First-principles data

When Lu on La's site in amorphous La2O3 (mean over sites) is calculated with HSE06 hybrid DFT (remark: this method missed its lab check; a learned potential made the glass), the vertical level above valence band (charge +1 to 0) is 1.99 eV and the vertical level below conduction band (charge +1 to 0) is 2.82 eV.
When V_O in Hf–Si–N–O glass (18.2 at.% Hf, 18.2 at.% Si, 18.2 at.% N and 45.5 at.% O) (site average) is calculated with HSE06 hybrid DFT (remark: this method missed its lab check in oxides; a learned potential made the glass), the vertical level above valence band (charge +1 to +2) is 0.93 eV, the vertical level below conduction band (charge +1 to +2) is 3.46 eV, the vertical level above valence band (charge +1 to 0) is 3.75 eV, the vertical level below conduction band (charge +1 to 0) is 0.68 eV, the vertical level above valence band (charge 0 to +1) is 0.51 eV and the vertical level below conduction band (charge 0 to +1) is 3.84 eV.